DFT results

Crystal; Space group; Case; Theory; Remark; Maximum zone-center phonon frequency (no LO-TO splitting) [cm⁻¹]
CsMgAuSe2; No. 13; -; PBEsol; "doubtful: it relaxed to a cell whose proportions differ from the given one's by over 8%; without LO-TO splitting"; 327
YFe2Ga2C; P4/mmm; +3% biaxial strain in the (001) plane, other dimensions held; HSE06; without LO-TO splitting; 453
LaY2Sn; P4mm; -; r2SCAN; without LO-TO splitting; 157
NaCu3O2; No. 3; -; r2SCAN; without LO-TO splitting; 673